{"formula": "Y2Pd4CuP3", "sg": "P-4m2", "xc": "r²SCAN", "states at the Fermi level [per eV per atom]": 0.37}